DFT results

NiSi on Si(001), with segregated H | DFT-r2SCAN | interface energy E<sub>int</sub>: 1.36 J/m2
CsZP (CsZr<sub>2</sub>(PO<sub>4</sub>)<sub>3</sub>) [R-3c, rhombohedral] | r²SCAN shifted to the HSE06 gap | n<sub>o</sub>(589 nm): 1.70 | RI at 589 nm (along c): 1.73